According to r2SCAN, AgIr7 (P4/mmm) (-1.5% biaxial strain in the (110) plane) has a strain perpendicular to the (110) plane of 1.214 %.

At the r2SCAN level, CuN2P (#122) (-0.8% (110) biaxial strain) shows a strain perpendicular to the (110) plane of 0.650 %.